{"formula": "Mn-Fe compound MnFe3", "sg": "P6_3/mmc", "xc": "r2SCAN meta-GGA", "remark": "doubtful", "cell volume (Z = 2) [Å³]": 104.0, "volume per atom [Å³]": 13.00}
{"formula": "Ta-Rh-Pt-Zn compound TaRhPtZn", "sg": "I-4m2", "xc": "GGA-PBEsol", "conventional cell volume (8 atoms) [Å³]": 117.1}